* orthorhombic scandium zinc nitride (Sc2ZnN) (space group Cmcm): DFT-r2SCAN unit-cell volume 240.8 Å³, number of formula units Z 4, volume per atom 15.05 Å³
* rhombohedral Mn2PBr (space group R3m): rev-vdW-DF2 unit-cell volume (hexagonal axes) 232.6 Å³, number of formula units Z 3
* orthorhombic intermetallic NbPd2 (space group Immm): TM unit-cell volume 92.47 Å³, number of atoms in the cell 6
* cubic intermetallic LiMn2In (space group F-43m): DFT-r2SCAN unit-cell volume (16 atoms) 261.9 Å³
* trigonal Mg4SSe2Te (space group P3m1): PET-MAD-S 1.6 (machine-learned potential) unit-cell volume (8 atoms) 216.7 Å³
* orthorhombic barium strontium oxide (BaSr5O6) (space group Cmmm): DFT-HSE06 unit-cell volume 428.4 Å³, number of formula units Z 2
* rhombohedral bismuth aluminum fluoride (BiAlF6) (space group R-3): DFT-PBEsol unit-cell volume (hexagonal axes) 351.1 Å³, number of formula units Z 3, volume per atom 14.63 Å³
* δ-AuSn (space group P63/mmc): PBE+D3 unit-cell volume (4 atoms) 91.42 Å³
* orthorhombic strontium aluminum oxide (Sr2Al6O11) (space group Pnnm): r2SCAN+rVV10 unit-cell volume 892.2 Å³, number of formula units Z 4
* rhombohedral vanadium manganese carbide (V2Mn2C3) (space group R-3m): DFT-r2SCAN unit-cell volume (hexagonal axes, 21 atoms) 200.1 Å³
* NaH (space group Fm-3m): DFT-r2SCAN unit-cell volume (8 atoms) 110.2 Å³
* MgIn2O4 (space group Cmcm): DFT-HSE06 unit-cell volume 325.0 Å³, number of atoms in the cell 28
* rhombohedral Y2Bi12PtRuO24 (space group R-3): DFT-r2SCAN unit-cell volume (hexagonal axes) 1992 Å³, number of formula units Z 3, volume per atom 16.60 Å³
* hexagonal lanthanum platinum boride (LaPt3B) (space group P6/mmm): PW91 unit-cell volume (Z = 2) 178.5 Å³, volume per atom 17.85 Å³
* orthorhombic indium gallium selenide (InGaSe2) (space group I222): DFT-PBEsol unit-cell volume (16 atoms) 388.6 Å³
* tetragonal intermetallic Y4ScAl5 (space group P4/mmm): DFT-PBEsol unit-cell volume 218.4 Å³, number of formula units Z 1